Cs2ZrSe3 (space group Cmcm, No. 63) by GGA-PBEsol (remark: without LO-TO splitting) → top optical phonon 293 cm-1
dilithium tungstate (space group R-3, No. 148) by r²SCAN → shear modulus 18.8 GPa, Young's modulus 49.7 GPa, Poisson ratio 0.32, density 4.60 g/cm³, hydrostatic bulk modulus 46.6 GPa, universal anisotropy index 0.41
CaSnO3 (space group Pnma), V on Sn's site by HSE → transition level above valence band (+1/0) 2.12 eV, transition level below conduction band (+1/0) 2.06 eV, transition level above valence band (0/-1) 3.22 eV, transition level below conduction band (0/-1) 0.97 eV
SrCu5Zn7 (space group Imm2) by r²SCAN → colour CIELAB (L*) 88, colour CIELAB (a*) 0.00, colour CIELAB (b*) 6, colour CIELAB (C*) 6
Cs3AgCo2Cl8 (space group P-3m1, No. 164) by r²SCAN+U+rVV10 → electron mass (in the ab plane) 7.0 m_e, electron mass (along c) 12 m_e
rubidium platinocyanide (space group Imma, No. 74), Sr_{Rb}, 4e site (0, 0.25, 0.72), in equilibrium with the decomposition products of the host by r²SCAN with HSE06 band edges (remark: further charges may be stable) → formation energy with Fermi level at valence band top (charge +1) -1.68 eV
VNiGa (space group I4mm, No. 107) by r²SCAN → unscreened plasma energy of free electrons 3.43 eV, lowest plasmon 17.17 eV, sunlight absorbed by an opaque piece 45 %, daylight through a 10 nm film 19 %, mean interband ε2 from 800 to 2500 nm 32
In3Bi2 (space group P-3m1) by r²SCAN (remark: without LO-TO splitting) → top optical phonon 105 cm-1
MgRh2Ga2 (space group P4/mbm, No. 127) by r²SCAN → nearest neighbours (Rh–Ga) 2.51 Å, nearest neighbours (Mg–Ga) 2.79 Å
InAl3P4 (space group P-43m, No. 215), P_{In} by r²SCAN with HSE06 band edges → zero phonon line (hole capture at charge +1) 1.21 eV, relaxation energy (hole capture at charge +1) 0.24 eV, mean phonon energy (hole capture at charge +1) 39 meV, lower bound on the Huang Rhys factor (hole capture at charge +1) 6.1, classical barrier to nonradiative capture (hole capture at charge +1) 0.98 eV, emission peak if radiative (hole capture at charge +1) 0.97 eV
La2MgZnS5 (space group Cmc2_1, No. 36) by r²SCAN → energy above hull 15 meV/atom, cohesive energy 4.84 eV/atom, density 4.53 g/cm³
La4RhPt (space group C2/c) by r²SCAN → field gradient Vzz (Rh) -15.1 ×10²¹ V/m², field gradient's asymmetry (Rh) 0.57